| crystal | symmetry | case | method | remark | result | experiment |
|---|---|---|---|---|---|---|
| dolomite-type barium titanium borate | - | - | r2SCAN | - | ion-clamped dielectric constant 3.82; lowest zone-center optical phonon frequency 89 1/cm; highest Γ-point phonon frequency including LO–TO splitting 1404 1/cm; mean wavenumber of the polar vibrational modes 145 1/cm | - |
| sodium-doped SnO with a dopant concentration of 10^19.7 cm⁻³, grown at 200 °C and anion share 1 | - | - | VASP (PBEsol with hybrid band edges) | - | log₁₀ of the free-hole density nh in cm⁻³ 19.61; base-10 logarithm of the compensating charge per cubic centimeter 13.71 | - |
| potassium aluminum tungsten oxide KAlWO5 | Cc | - | r2SCAN | - | ΔHf -2.6 eV/atom | - |
| Ce2RuN3H | Immm | - | r2SCAN | the magnetic order is undecided | net spin moment 0.0 μB per atom | - |
| HgAl2Se4 | Fd-3m | - | perturbation theory for the dielectric response (r²SCAN) | - | high-frequency dielectric constant ε∞ used in the polaron model 8.62 | - |
| VAlNAs | P3m1 | - | HSE06 | - | highest spin magnetic moment among all atomic sites 1.690 Bohr magnetons | - |
| Li2HCl3 | R-3m | - | vdW-DF-cx | - | crystallographic density Dx 1.94 g/cm³; signed distance to the hull of all other phases (positive above) 30 meV/atom | - |
| MgSnN2 | R-3m | - | r2SCAN | - | me* 0.21 m₀ | - |
| ordered Zr0.5Ti0.5Te2 | P2/m | two-dimensional crystal, 1 layer | PBE+D3(BJ) | - | cleaving energy 0.6 J/m2 | - |
| MgNi3B2 | P6222 | - | PBEsol | - | ΔHf -0.4 eV/atom | - |
| manganese iron selenide Mn2Fe2Se5 | P1 | - | r2SCAN | - | crystallographic density Dx 4.44 g/cm³; signed distance to the hull of all other phases (positive above) 72 meV/atom; E_coh 3.73 eV/atom | - |
| Li2TiO3 | P3112 | - | r2SCAN | - | crystallographic density Dx 3.58 g/cm³; signed distance to the hull of all other phases (positive above) 13 meV/atom; E_coh 5.58 eV/atom | Li2TiO3 (C2/c): density = 3.46 g/cm³ |